Calculated properties

According to r²SCAN+rVV10, NaTl$_4$In$_3$Br$_8$ (R-3m, No. 166) has a Bader volume averaged over Na sites of 10.7 Å3, a Bader volume averaged over Tl sites of 32.9 Å3, a Bader volume averaged over In sites of 30.8 Å3 and a Bader volume averaged over Br sites of 39.7 Å3. According to r²SCAN+rVV10, BaInBi (Pnma, No. 62) has a Bader volume averaged over Ba sites of 31.9 Å3, a Bader volume averaged over In sites of 30.4 Å3 and a Bader volume averaged over Bi sites of 50.3 Å3.